DFT results

ordered Sn$_{0.125}$Ge$_{0.875}$Te (R3m), $\mathrm{Sb_{Sn}}$ defect / r2SCAN+rVV10 with HSE06 band edges (remark: further charges may be stable) / transition level below conduction band (+1/0): 0.08 eV
zincite (zinc(II) oxide), $\mathrm{Na_{i}}$ defect / HSE06 / transition level below conduction band (+1/0): 0.03 eV
TiSnO$_4$ (Cm), $\mathrm{Sn_{i}}$ defect / r2SCAN with HSE06 band edges (remark: further charges may be stable) / transition level below conduction band (+4/+3): 0.68 eV
Mg$_2$OSe (Pmmn), $\mathrm{O_{Se}}$ defect / r2SCAN with HSE06 band edges / transition level below conduction band (+1/0): 3.37 eV
Ca3AlN3 (P21/c), Fe on Al's site / r2SCAN with HSE06 band edges (remark: further charges may be stable) / transition level below conduction band (+3/+2): 3.16 eV / transition level above valence band (+2/+1): 0.82 eV / transition level below conduction band (+2/+1): 2.82 eV / transition level above valence band (+1/0): 1.42 eV / transition level below conduction band (+1/0): 2.22 eV
anatase titania, $\mathrm{Al_{Ti}}$ defect / r2SCAN with HSE06 band edges / transition level below conduction band (+3/+2): 3.39 eV
dithorium oxide phosphate (Th$_2$O(PO$_4$)$_2$) (Cmce), $\mathrm{N_{O}}$ defect, Wyckoff position 16g (0.17, 0.18, 0.42) / r2SCAN with HSE06 band edges / transition level below conduction band (+3/+2): 6.47 eV / transition level above valence band (0/-1): 2.49 eV / transition level below conduction band (0/-1): 4.46 eV
Ba$_2$TiSnO$_6$ (Fm$\bar{3}$m), $\mathrm{V_{Sn}}$ defect / HSE06 / transition level below conduction band (+2/+1): 3.79 eV